Simulation summary

When Sn₃PtS₄Se₂Te₂ (space group #1) is calculated with LDA, the unit cell volume is 280.9 Å³ and the number of atoms in the cell is 12.
When Hf₆In₂N (space group #164) is calculated with r2SCAN, the unit cell volume is 175.6 Å³ and the number of formula units Z is 1.
When FePd (space group #166) is calculated with PBEsol, the unit cell volume (hexagonal axes) is 80.10 Å³ and the number of atoms in the cell is 6.
When TlCuO₂ (space group #63) is calculated with r²SCAN+U, the unit cell volume is 269.1 Å³ and the number of formula units Z is 4.
When Nb₃V₉Au₆C₈ (space group #157) is calculated with r2SCAN, the unit cell volume (Z = 1) is 324.5 Å³.
We ran r2SCAN on Cu₇MgRh₆O₁₄ (space group #148) and found that its unit cell volume (hexagonal axes, 84 atoms) is 973.6 Å³.
When Ti3TaAl2N2 (space group P3m1) is calculated with PET-MAD-S 1.6 (machine-learned potential), the unit cell volume is 106.5 Å³ and the number of formula units Z is 1.
When Rb4SSe (space group P4/mmm) is calculated with HSE06, the unit cell volume (6 atoms) is 248.8 Å³ and the volume per atom is 41.47 Å³.
We ran MACE-MPA-0 (machine-learned potential) on Ba₃IrO₆ (space group #12) and found that its unit cell volume (Z = 2) is 350.7 Å³ and its volume per atom is 17.53 Å³.
We ran r2SCAN on MnAg₂Sn (space group #225) and found that its unit cell volume (Z = 4) is 295.7 Å³.
We ran optB86b-vdW on TiNbZn₆ (space group #123) and found that its unit cell volume is 118.8 Å³, its number of formula units Z is 1 and its volume per atom is 14.84 Å³.
We ran PBEsol on GeSi2C3 (space group P63mc) and found that its unit cell volume is 131.2 Å³ and its number of atoms in the cell is 12.
When TiMoCo (space group #46) is calculated with MACE-MPA-0 (machine-learned potential), the unit cell volume (12 atoms) is 169.3 Å³ and the volume per atom is 14.11 Å³.
When LaPtAlSi2 (space group I4mm) is calculated with r2SCAN, the unit cell volume (Z = 2) is 190.6 Å³.
When SbTeCl (space group #216) is calculated with rev-vdW-DF2, the unit cell volume is 1575 Å³ and the number of formula units Z is 16.
We ran r2SCAN on YNi5Ga7 (space group Imm2) and found that its unit cell volume (Z = 2) is 359.3 Å³.
When Au₄GaSb (space group #146) is calculated with PBEsol, the unit cell volume (hexagonal axes) is 342.5 Å³, the number of atoms in the cell is 18 and the volume per atom is 19.03 Å³.
When SnZrBr₆ (space group #148) is calculated with HSE06, the unit cell volume (hexagonal axes, 24 atoms) is 807.6 Å³.
We ran PET-OMAD-S+D3(BJ) (machine-learned potential) on wurtzite HgS (space group P63mc) and found that its unit cell volume (4 atoms) is 98.23 Å³.
We ran PET-MAD-S 1.6 (machine-learned potential) on Ti2RuNiBi2 (space group I-42d) and found that its unit cell volume (24 atoms) is 460.8 Å³.
When CoRu₂Cu (space group #123) is calculated with r2SCAN, the unit cell volume (4 atoms) is 50.11 Å³.
When La₄Zn₃ (space group #148) is calculated with r²SCAN+SOC, the unit cell volume (hexagonal axes) is 1149 Å³ and the number of formula units Z is 6.
We ran PET-OMAD-S (machine-learned potential) on LiAgSc₂Te₄ (space group #82) and found that its unit cell volume (Z = 2) is 522.2 Å³.
We ran r2SCAN on ScNb₅Ga₂Si₂ (space group #38) and found that its unit cell volume (Z = 2) is 333.2 Å³.
We ran PET-MAD-S 1.6 (machine-learned potential) on Ga2AlN3 (space group P3m1) and found that its unit cell volume (6 atoms) is 66.39 Å³ and its volume per atom is 11.06 Å³.
When CaPdGa₂Ge (space group #107) is calculated with PBEsol, the unit cell volume is 188.3 Å³ and the number of formula units Z is 2.
When YMg4Zn (space group Pmma) is calculated with r2SCAN, the unit cell volume is 272.9 Å³ and the number of formula units Z is 2.
We ran HSE06 on HgZn₅S₅Se (space group #156) and found that its unit cell volume (Z = 1) is 257.2 Å³.
We ran r2SCAN on RbSrTaO₄ (space group #11) and found that its unit cell volume is 297.9 Å³ and its number of formula units Z is 2.
We ran r²SCAN+rVV10 on Ti₄SnO₁₀ (space group #136) and found that its unit cell volume is 320.4 Å³ and its number of formula units Z is 2.
When Al2NAs (space group Pm) is calculated with PET-OMat-S (machine-learned potential), the unit cell volume (Z = 4) is 259.1 Å³.
When HfZrS4 (space group P21/c) is calculated with PET-OMAD-S (machine-learned potential), the unit cell volume is 259.6 Å³ and the number of formula units Z is 2.